K4CdCl6 (space group R-3c) | r2SCAN+rVV10 | conduction-band effective mass 0.54 m_e
TlMn2In2Cl7 (space group C2/m) | r2SCAN+U+rVV10 | conduction-band effective mass 0.63 m_e
Li2CeMgSe4 (space group P2/m) | r²SCAN | conduction-band effective mass 35.00 m_e
CdBe4Te5 (space group I-4m2) | PBEsol | conduction-band effective mass 0.38 m_e
CaMoON2 (space group P1) | r²SCAN | conduction-band effective mass 0.80 m_e
K2CdUS4 (space group P2/m) | r2SCAN+rVV10 | conduction-band effective mass 4.80 m_e
Co2PaUO8 (space group I-4m2) | r2SCAN+U | conduction-band effective mass 3.70 m_e
CuV2O6 (space group P-1) | r²SCAN | conduction-band effective mass 5.80 m_e
RbAg2Br2Cl (space group P2_1/m) | r2SCAN+rVV10 | conduction-band effective mass 0.48 m_e
LaBr2I (space group P21/m) | revTPSS (remark: doubtful) | conduction-band effective mass 2.95 m_e
CeOAt (space group P4/nmm) | r2SCAN+rVV10 | conduction-band effective mass 4.80 m_e
HfSeS (space group P2_1/m) | r2SCAN+rVV10 | conduction-band effective mass 0.70 m_e
RbNaOsO4 (space group I-4) | r²SCAN | conduction-band effective mass 4.00 m_e
C2Cl4N3P (space group Cmcm), -3% uniaxial strain along [001], other dimensions held | rVV10 (remark: doubtful) | conduction-band effective mass 2.91 m_e
CsPbSbBr6 (space group P312) | PBEsol | conduction-band effective mass 0.64 m_e
Rb2TbGaSi4O12 (space group C2/c) | r²SCAN | conduction-band effective mass 0.54 m_e
BeCdSn2Sb4 (space group I-4) | r²SCAN (remark: doubtful: the gap is so narrow that the bands may be inverted) | conduction-band effective mass 0.17 m_e
Na3Ag2Br5 (space group I4/mmm) | r2SCAN+rVV10 | conduction-band effective mass 0.30 m_e
LaSb3O9 (space group Cmcm) | r²SCAN | conduction-band effective mass 0.38 m_e
CaVF4 (space group C2/c) | r2SCAN+U | conduction-band effective mass 0.71 m_e
CsMoF5 (space group C2/c) | r2SCAN+U | conduction-band effective mass 21.00 m_e
LiYAuAl (space group F-43m) | r²SCAN | conduction-band effective mass 0.53 m_e
AgZn2AlO4 (space group I-42m) | r²SCAN | conduction-band effective mass 0.28 m_e
Ba3Ti2MoO9 (space group C2/m) | r2SCAN+U | conduction-band effective mass 0.67 m_e
Ba3MoN4 (space group Pbca) | r²SCAN | conduction-band effective mass 1.00 m_e
K2LaCeS4 (space group P2/m) | r2SCAN+rVV10 | conduction-band effective mass 3.40 m_e
Y2Te3 (space group Immm) | r2SCAN, without spin-orbit coupling, over all directions | conduction-band effective mass 0.32 m_e
BaScF5 (space group C2/c) | r²SCAN | conduction-band effective mass 15.00 m_e
CsCuS (space group Cmcm) | PBEsol (remark: doubtful: two programs disagree under PBEsol) | conduction-band effective mass 0.53 m_e
Ca2Ga2Al2Se7S (space group Pm) | r2SCAN+rVV10 | conduction-band effective mass 0.45 m_e
K2SrMg2S4 (space group C2/m) | PBEsol | conduction-band effective mass 0.31 m_e
Ba2CdNpS5 (space group Cmc2_1) | r2SCAN+rVV10 | conduction-band effective mass 12.00 m_e